crystal & symmetry & case & functional & result \\
\hline
Ta$_{3}$SeCl$_{7}$ & P3m1, No. 156 & - & r2SCAN+rVV10 & in-plane (ab) electron effective mass 5.2 m₀; conduction-band effective mass along c 1.5 m₀ \\
Zr$_{8}$GaCo$_{3}$ & P422, No. 89 & - & TM & volume 18.5 Å³/atom \\
Na2PtO2 & Immm & at 600 K & DFT-r2SCAN & intragranular κ$_{lat}$ along the a axis (grain size 100 nm) 15 W m-1 K-1; intragrain lattice thermal conductivity along b for a grain size of 100 nm 3.8 W m-1 K-1; phonon thermal conductivity in the c direction inside one 100 nm grain 2.4 W m-1 K-1 \\
BaCdF$_{4}$ & Cmc2$_{1}$, No. 36 & - & DFT-r2SCAN & energy above the convex hull 35 meV per atom; atomization energy per atom 4.41 eV/atom; ρ 5.27 g/cm3 \\